DFT results

crystal & symmetry & method & number of 5d electrons per lanthanum atom in filled states & centroid of the occupied La 5d PDOS (E$_{F}$ = 0) [eV] & number of 4f electrons per lanthanum atom in filled states & centroid of the occupied La 4f PDOS (E$_{F}$ = 0) [eV] & number of 2p electrons per oxygen atom in filled states & centroid of the occupied O 2p PDOS (E$_{F}$ = 0) [eV] \\
\hline
La$_{2}$ON & No. 166 & r²SCAN & 1.5 & -3.00 & 0.2 & -2.91 & 4.8 & -4.95 \\